First-principles data

With r2SCAN meta-GGA, we obtain for SnSiSe$_4$ (space group #82) a formation enthalpy of -0.46 eV atom⁻¹.